formula, space group, theory, result
orthorhombic KS5Sc3, Pnma, r2SCAN, unit-cell volume (36 atoms) 829.8 Å³
rhombohedral BiFe2O6Ti, R3, PBEsol, "unit-cell volume (hexagonal axes, Z = 3) 338.1 Å³"
tetragonal O8SnTiZr2, I-4m2, PBE, unit-cell volume (Z = 2) 313.6 Å³
rhombohedral AgAlCl6Ni, R3, r2SCAN, "unit-cell volume (hexagonal axes, 27 atoms) 611.3 Å³; volume per atom 22.64 Å³"
rhombohedral HfInSe2, R-3m, mBEEF, "unit-cell volume (hexagonal axes, 12 atoms) 338.5 Å³; volume per atom 28.21 Å³"
tetragonal Ag2Ca3Zn, P4/mmm, PET-MAD-S 1.6 (machine-learned potential), unit-cell volume 148.7 Å³; number of atoms in the cell 6; volume per atom 24.78 Å³
monoclinic Mo3SeTe7W, Pm, r2SCAN+D3(BJ), unit-cell volume 302.2 Å³; number of formula units Z 1
orthorhombic PdTh, Cmcm, r2SCAN, unit-cell volume 197.5 Å³; number of atoms in the cell 8; volume per atom 24.69 Å³